First-principles data

Hf5Si3/6H-SiC (0001) Schottky contact; r2SCAN; interface energy: 1.74 J/m²
V3Pt/Ge (111) Schottky contact; r2SCAN; interface energy: 0.79 J/m²
Tm/ZnSe (001) Schottky contact; r2SCAN; interface energy: -2.98 J/m²
ZrNi3/AlN (10-10) Schottky contact; r2SCAN; interface energy: 1.55 J/m²
TaB2 on GaN(10-10); r2SCAN; interface energy: 1.52 J/m²
AuCu/AlGaN2 (10-10) Schottky contact; r2SCAN; interface energy: 1.93 J/m²
Lu3Si5/AlGaAs2 (001) Schottky contact; r2SCAN; interface energy: 0.326 J/m²
Ni3Si on SiGe(001); r2SCAN; interface energy: 1.04 J/m²
CuAl/O-terminated diamond (110) Schottky contact; r2SCAN; interface energy: -4.25 J/m²
Mg3La/AlN (0001) Schottky contact; r2SCAN; interface energy: 1.42 J/m²
AuAl2/AlN (000-1) Schottky contact; r2SCAN; interface energy: 1.90 J/m²
TaSi2 on 3C-SiC(001); r2SCAN; interface energy: 2.93 J/m²